Compound & Symmetry & Case & Functional & Remark & Result \\
\hline
Cs2ZrSe3 & Cmcm & electrons & r2SCAN+SOC & - & Seebeck coefficient at 900 K and a carrier concentration of 1e+18 cm⁻³ -673 uV/K; Seebeck coefficient at 900 K and a carrier concentration of 1e+19 cm⁻³ -475 uV/K; Seebeck coefficient at 900 K and a carrier concentration of 1e+20 cm⁻³ -275 uV/K; Seebeck coefficient at 900 K and a carrier concentration of 1e+21 cm⁻³ -66 uV/K \\
brannerite-type magnesium metavanadate & C2/m, #12 & mobile electrons & r2SCAN+SOC & - & Seebeck coefficient at 900 K and a carrier concentration of 1e+18 cm⁻³ -888 uV/K; Seebeck coefficient at 900 K and a carrier concentration of 1e+19 cm⁻³ -689 uV/K; Seebeck coefficient at 900 K and a carrier concentration of 1e+20 cm⁻³ -491 uV/K; Seebeck coefficient at 900 K and a carrier concentration of 1e+21 cm⁻³ -293 uV/K \\
minrecordite CaZn(CO$_{3}$)$_{2}$ & - & hole carriers & r2SCAN+SOC & - & Seebeck coefficient at 900 K and a carrier concentration of 1e+18 cm⁻³ 855 uV/K; Seebeck coefficient at 900 K and a carrier concentration of 1e+19 cm⁻³ 657 uV/K; Seebeck coefficient at 900 K and a carrier concentration of 1e+20 cm⁻³ 459 uV/K; Seebeck coefficient at 900 K and a carrier concentration of 1e+21 cm⁻³ 262 uV/K \\
ordered Hf$_{0.5}$Ti$_{0.5}$O$_{2}$ & Cmmm, #65 & mobile electrons & r2SCAN+SOC & - & Seebeck coefficient at 900 K and a carrier concentration of 1e+18 cm⁻³ -806 uV/K; Seebeck coefficient at 900 K and a carrier concentration of 1e+19 cm⁻³ -608 uV/K; Seebeck coefficient at 900 K and a carrier concentration of 1e+20 cm⁻³ -411 uV/K; Seebeck coefficient at 900 K and a carrier concentration of 1e+21 cm⁻³ -222 uV/K \\
NaSr$_{3}$TaO$_{6}$ & R$\bar{3}$c, #167 & hole carriers & HSE06+SOC & - & Seebeck coefficient at 900 K and a carrier concentration of 1e+18 cm⁻³ 857 uV/K; Seebeck coefficient at 900 K and a carrier concentration of 1e+19 cm⁻³ 659 uV/K; Seebeck coefficient at 900 K and a carrier concentration of 1e+20 cm⁻³ 461 uV/K; Seebeck coefficient at 900 K and a carrier concentration of 1e+21 cm⁻³ 264 uV/K \\
Ca4TiN4 & P-1 & holes & HSE06+SOC & - & Seebeck coefficient at 900 K and a carrier concentration of 1e+18 cm⁻³ 777 uV/K; Seebeck coefficient at 900 K and a carrier concentration of 1e+19 cm⁻³ 579 uV/K; Seebeck coefficient at 900 K and a carrier concentration of 1e+20 cm⁻³ 381 uV/K; Seebeck coefficient at 900 K and a carrier concentration of 1e+21 cm⁻³ 193 uV/K \\
YSc(BO$_{3}$)$_{2}$ & R$\bar{3}$, #148 & hole carriers & HSE06+SOC & - & Seebeck coefficient at 900 K and a carrier concentration of 1e+18 cm⁻³ 852 uV/K; Seebeck coefficient at 900 K and a carrier concentration of 1e+19 cm⁻³ 654 uV/K; Seebeck coefficient at 900 K and a carrier concentration of 1e+20 cm⁻³ 456 uV/K; Seebeck coefficient at 900 K and a carrier concentration of 1e+21 cm⁻³ 259 uV/K \\
Ag$_{2}$Ga$_{2}$GeO$_{6}$ & C2/m, #12 & mobile electrons & r2SCAN+SOC & - & Seebeck coefficient at 900 K and a carrier concentration of 1e+18 cm⁻³ -525 uV/K; Seebeck coefficient at 900 K and a carrier concentration of 1e+19 cm⁻³ -329 uV/K; Seebeck coefficient at 900 K and a carrier concentration of 1e+20 cm⁻³ -150 uV/K \\
InTa$_{3}$O$_{9}$ & P2$_{1}$/m, #11 & hole carriers & HSE06+SOC & - & Seebeck coefficient at 900 K and a carrier concentration of 1e+18 cm⁻³ 841 uV/K; Seebeck coefficient at 900 K and a carrier concentration of 1e+19 cm⁻³ 643 uV/K; Seebeck coefficient at 900 K and a carrier concentration of 1e+20 cm⁻³ 444 uV/K; Seebeck coefficient at 900 K and a carrier concentration of 1e+21 cm⁻³ 248 uV/K \\
orthorhombic CsPbBr3 & Pnma & holes & r2SCAN+SOC & - & Seebeck coefficient at 900 K and a carrier concentration of 1e+18 cm⁻³ 776 uV/K; Seebeck coefficient at 900 K and a carrier concentration of 1e+19 cm⁻³ 578 uV/K; Seebeck coefficient at 900 K and a carrier concentration of 1e+20 cm⁻³ 379 uV/K; Seebeck coefficient at 900 K and a carrier concentration of 1e+21 cm⁻³ 182 uV/K \\
Th$_{2}$AlH$_{4}$ & I4/mcm, #140 & mobile electrons & r2SCAN+SOC & The undoped crystal's own electrons and holes change the coefficient by 10 μV/K or more up to 10²¹ per cm³ at 300 K, up to 10²¹ at 600 K and up to 10²¹ at 900 K, and the second set's often at heavier doping and lower temperature too. Those values, of which some even have their sign reversed, hang on the overlap, and on giving electrons and holes the same relaxation time. r2SCAN can close a real gap. HSE06 gives these bands no gap & Seebeck coefficient at 900 K and a carrier concentration of 1e+18 cm⁻³ 3 uV/K; Seebeck coefficient at 900 K and a carrier concentration of 1e+19 cm⁻³ 3 uV/K; Seebeck coefficient at 900 K and a carrier concentration of 1e+20 cm⁻³ 3 uV/K; Seebeck coefficient at 900 K and a carrier concentration of 1e+21 cm⁻³ 0 uV/K \\
hexagonal CsSmO2 & P63/mmc & n-type carriers & r2SCAN+SOC & - & Seebeck coefficient at 900 K and a carrier concentration of 1e+18 cm⁻³ -661 uV/K; Seebeck coefficient at 900 K and a carrier concentration of 1e+19 cm⁻³ -463 uV/K; Seebeck coefficient at 900 K and a carrier concentration of 1e+20 cm⁻³ -269 uV/K; Seebeck coefficient at 900 K and a carrier concentration of 1e+21 cm⁻³ -101 uV/K \\
SrTiF6 & Fm-3m & holes & HSE06+SOC & The holes are so heavy that they may hop rather than move in bands, which the calculation assumes & Seebeck coefficient at 900 K and a carrier concentration of 1e+18 cm⁻³ 911 uV/K; Seebeck coefficient at 900 K and a carrier concentration of 1e+19 cm⁻³ 713 uV/K; Seebeck coefficient at 900 K and a carrier concentration of 1e+20 cm⁻³ 515 uV/K; Seebeck coefficient at 900 K and a carrier concentration of 1e+21 cm⁻³ 315 uV/K \\
Ca$_{3}$P$_{6}$O$_{6}$N$_{8}$ & P$\bar{3}$, #147 & hole carriers & r2SCAN+SOC & - & Seebeck coefficient at 900 K and a carrier concentration of 1e+18 cm⁻³ 713 uV/K; Seebeck coefficient at 900 K and a carrier concentration of 1e+19 cm⁻³ 515 uV/K; Seebeck coefficient at 900 K and a carrier concentration of 1e+20 cm⁻³ 316 uV/K; Seebeck coefficient at 900 K and a carrier concentration of 1e+21 cm⁻³ 121 uV/K \\
V2O5 & P21/c & holes & r2SCAN+SOC & The holes are so heavy that they may hop rather than move in bands, which the calculation assumes & Seebeck coefficient at 900 K and a carrier concentration of 1e+18 cm⁻³ 871 uV/K; Seebeck coefficient at 900 K and a carrier concentration of 1e+19 cm⁻³ 673 uV/K; Seebeck coefficient at 900 K and a carrier concentration of 1e+20 cm⁻³ 474 uV/K; Seebeck coefficient at 900 K and a carrier concentration of 1e+21 cm⁻³ 276 uV/K \\
thallium vanadium sulfide (Tl$_{3}$VS$_{4}$) & I$\bar{4}$3m, #217 & mobile electrons & HSE06+SOC & - & Seebeck coefficient at 900 K and a carrier concentration of 1e+18 cm⁻³ -799 uV/K; Seebeck coefficient at 900 K and a carrier concentration of 1e+19 cm⁻³ -601 uV/K; Seebeck coefficient at 900 K and a carrier concentration of 1e+20 cm⁻³ -404 uV/K; Seebeck coefficient at 900 K and a carrier concentration of 1e+21 cm⁻³ -218 uV/K \\